Formula & Symmetry & Theory & Result \\
\hline
Y2Ag2Al3 & Cmcm & r2SCAN & unscreened Drude plasma energy 3.22 eV; smallest principal Drude plasma energy ħω_p 2.89 eV; first (lowest) plasmon energy 12.84 eV; localized surface plasmon resonance quality factor −ε1/ε2 at 633 nm 0.05; fraction of incident sunlight absorbed by an opaque specimen 43 %; fraction of daylight transmitted by a 10-nm-thick film 30 % \\
AlCu₄S₄ & I-42m, No. 121 & r2SCAN & unscreened Drude plasma energy 2.92 eV; first (lowest) plasmon energy 1.30 eV; energy width of the transparent range above the plasmon 1.25 eV; fraction of incident sunlight absorbed by an opaque specimen 70 %; fraction of daylight transmitted by a 10-nm-thick film 88 %; width of the energy range where the principal components of Re ε differ in sign 0.00 eV \\
LaNi₂P₂Zr & P-3m1, No. 164 & r2SCAN & unscreened Drude plasma energy 3.42 eV; smallest principal Drude plasma energy ħω_p 2.56 eV; first (lowest) plasmon energy 15.68 eV; fraction of incident sunlight absorbed by an opaque specimen 54 %; fraction of daylight transmitted by a 10-nm-thick film 34 %; width of the energy range where the principal components of Re ε differ in sign 0.00 eV \\
Ni₄YZr & F-43m, No. 216 & r2SCAN & unscreened Drude plasma energy 3.46 eV; first (lowest) plasmon energy 11.11 eV; localized surface plasmon resonance quality factor −ε1/ε2 at 633 nm 0.53; fraction of incident sunlight absorbed by an opaque specimen 35 %; fraction of daylight transmitted by a 10-nm-thick film 20 %; average interband ε₂ between 800 and 2500 nm 55 \\
AuSeTe₂Y₄ & P2/m, No. 10 & r²SCAN+rVV10 & unscreened Drude plasma energy 2.68 eV; smallest principal Drude plasma energy ħω_p 2.23 eV; first (lowest) plasmon energy 14.90 eV; fraction of incident sunlight absorbed by an opaque specimen 58 %; fraction of daylight transmitted by a 10-nm-thick film 51 %; width of the energy range where the principal components of Re ε differ in sign 0.00 eV \\
Sr2Rh3PtGe4 & P-4m2 & r2SCAN & unscreened Drude plasma energy 3.79 eV; smallest principal Drude plasma energy ħω_p 2.25 eV; first (lowest) plasmon energy 14.21 eV; localized surface plasmon resonance quality factor −ε1/ε2 at 633 nm 0.71; fraction of incident sunlight absorbed by an opaque specimen 37 %; fraction of daylight transmitted by a 10-nm-thick film 41 % \\
RhSc₄Zn & F-43m, No. 216 & r2SCAN & unscreened Drude plasma energy 1.22 eV; first (lowest) plasmon energy 12.63 eV; fraction of incident sunlight absorbed by an opaque specimen 42 %; fraction of daylight transmitted by a 10-nm-thick film 20 %; average interband ε₂ between 800 and 2500 nm 39 \\
Au₄Zn₃Zr & R-3m, No. 166 & r2SCAN & unscreened Drude plasma energy 5.56 eV; smallest principal Drude plasma energy ħω_p 5.37 eV; first (lowest) plasmon energy 12.18 eV; localized surface plasmon resonance quality factor −ε1/ε2 at 633 nm 0.53; fraction of incident sunlight absorbed by an opaque specimen 32 %; fraction of daylight transmitted by a 10-nm-thick film 29 % \\
Au₂BaSiSn & P4/nmm, No. 129 & r2SCAN & unscreened Drude plasma energy 5.27 eV; smallest principal Drude plasma energy ħω_p 4.55 eV; first (lowest) plasmon energy 11.85 eV; localized surface plasmon resonance quality factor −ε1/ε2 at 633 nm 0.14; fraction of incident sunlight absorbed by an opaque specimen 40 %; fraction of daylight transmitted by a 10-nm-thick film 32 % \\
Al₂CaGa₂Mg & P-3m1, No. 164 & r2SCAN & unscreened Drude plasma energy 6.62 eV; smallest principal Drude plasma energy ħω_p 5.41 eV; first (lowest) plasmon energy 13.35 eV; localized surface plasmon resonance quality factor −ε1/ε2 at 633 nm 0.25; fraction of incident sunlight absorbed by an opaque specimen 31 %; fraction of daylight transmitted by a 10-nm-thick film 16 % \\
In₅Pd₄Rh & P4/mmm, No. 123 & r2SCAN & unscreened Drude plasma energy 6.58 eV; smallest principal Drude plasma energy ħω_p 6.18 eV; first (lowest) plasmon energy 11.66 eV; localized surface plasmon resonance quality factor −ε1/ε2 at 633 nm 0.63; fraction of incident sunlight absorbed by an opaque specimen 33 %; fraction of daylight transmitted by a 10-nm-thick film 48 % \\
CoPdSc₂ & P4/mmm, No. 123 & r2SCAN & unscreened Drude plasma energy 4.65 eV; smallest principal Drude plasma energy ħω_p 4.25 eV; first (lowest) plasmon energy 12.23 eV; localized surface plasmon resonance quality factor −ε1/ε2 at 633 nm 0.19; fraction of incident sunlight absorbed by an opaque specimen 46 %; fraction of daylight transmitted by a 10-nm-thick film 33 % \\
AlP₂Ta₅ & I4/mcm, No. 140 & r2SCAN & unscreened Drude plasma energy 4.27 eV; smallest principal Drude plasma energy ħω_p 4.21 eV; first (lowest) plasmon energy 21.20 eV; fraction of incident sunlight absorbed by an opaque specimen 42 %; fraction of daylight transmitted by a 10-nm-thick film 20 %; width of the energy range where the principal components of Re ε differ in sign 0.00 eV \\
In₃Mg₃Pd₂Rh & P-62m, No. 189 & r2SCAN & unscreened Drude plasma energy 5.19 eV; smallest principal Drude plasma energy ħω_p 4.71 eV; first (lowest) plasmon energy 12.19 eV; localized surface plasmon resonance quality factor −ε1/ε2 at 633 nm 0.72; fraction of incident sunlight absorbed by an opaque specimen 32 %; fraction of daylight transmitted by a 10-nm-thick film 32 % \\
PtSr₂Zn & P2₁/m, No. 11 & r2SCAN & unscreened Drude plasma energy 3.79 eV; smallest principal Drude plasma energy ħω_p 2.80 eV; first (lowest) plasmon energy 6.64 eV; localized surface plasmon resonance quality factor −ε1/ε2 at 633 nm 0.18; fraction of incident sunlight absorbed by an opaque specimen 44 %; fraction of daylight transmitted by a 10-nm-thick film 39 % \\
Sb₄Zr₅ & P6₃/mcm, No. 193 & r2SCAN & unscreened Drude plasma energy 3.12 eV; smallest principal Drude plasma energy ħω_p 2.54 eV; first (lowest) plasmon energy 17.80 eV; localized surface plasmon resonance quality factor −ε1/ε2 at 633 nm 0.19; fraction of incident sunlight absorbed by an opaque specimen 44 %; fraction of daylight transmitted by a 10-nm-thick film 33 % \\
gamma AlTi & - & r2SCAN & unscreened Drude plasma energy 4.23 eV; smallest principal Drude plasma energy ħω_p 3.69 eV; first (lowest) plasmon energy 17.10 eV; fraction of incident sunlight absorbed by an opaque specimen 43 %; fraction of daylight transmitted by a 10-nm-thick film 26 %; width of the energy range where the principal components of Re ε differ in sign 0.00 eV \\
CrRh2O6 & P42/mnm & r2SCAN & unscreened Drude plasma energy 2.18 eV; smallest principal Drude plasma energy ħω_p 2.05 eV; first (lowest) plasmon energy 10.34 eV; fraction of incident sunlight absorbed by an opaque specimen 66 %; fraction of daylight transmitted by a 10-nm-thick film 61 %; width of the energy range where the principal components of Re ε differ in sign 0.00 eV \\
Ni₂Sn₃ & P6₃/mmc, No. 194 & r2SCAN & unscreened Drude plasma energy 5.82 eV; smallest principal Drude plasma energy ħω_p 4.23 eV; first (lowest) plasmon energy 15.07 eV; fraction of incident sunlight absorbed by an opaque specimen 37 %; fraction of daylight transmitted by a 10-nm-thick film 15 %; width of the energy range where the principal components of Re ε differ in sign 0.00 eV \\
CoHf₃Te₂Ti₃ & P-62m, No. 189 & r2SCAN & unscreened Drude plasma energy 3.04 eV; smallest principal Drude plasma energy ħω_p 1.36 eV; first (lowest) plasmon energy 18.72 eV; localized surface plasmon resonance quality factor −ε1/ε2 at 633 nm 0.13; fraction of incident sunlight absorbed by an opaque specimen 43 %; fraction of daylight transmitted by a 10-nm-thick film 25 % \\
AlNbZn & Imma, No. 74 & r2SCAN & unscreened Drude plasma energy 2.38 eV; smallest principal Drude plasma energy ħω_p 2.29 eV; first (lowest) plasmon energy 17.32 eV; fraction of incident sunlight absorbed by an opaque specimen 45 %; fraction of daylight transmitted by a 10-nm-thick film 20 %; width of the energy range where the principal components of Re ε differ in sign 0.00 eV \\
GeSnTe₃ & P-31m, No. 162 & r²SCAN+rVV10 & unscreened Drude plasma energy 2.52 eV; first (lowest) plasmon energy 16.30 eV; fraction of incident sunlight absorbed by an opaque specimen 61 %; fraction of daylight transmitted by a 10-nm-thick film 36 %; width of the energy range where the principal components of Re ε differ in sign 0.00 eV; average interband ε₂ between 800 and 2500 nm 7.3 \\
HfMg₂Zr₉ & P4/mmm, No. 123 & r2SCAN & unscreened Drude plasma energy 2.73 eV; smallest principal Drude plasma energy ħω_p 2.19 eV; first (lowest) plasmon energy 15.93 eV; localized surface plasmon resonance quality factor −ε1/ε2 at 633 nm 0.29; fraction of incident sunlight absorbed by an opaque specimen 36 %; fraction of daylight transmitted by a 10-nm-thick film 23 % \\
Ag₂Ga₈Pd & C2/m, No. 12 & r2SCAN & unscreened Drude plasma energy 5.94 eV; smallest principal Drude plasma energy ħω_p 4.98 eV; first (lowest) plasmon energy 13.68 eV; localized surface plasmon resonance quality factor −ε1/ε2 at 633 nm 0.71; fraction of incident sunlight absorbed by an opaque specimen 24 %; fraction of daylight transmitted by a 10-nm-thick film 12 % \\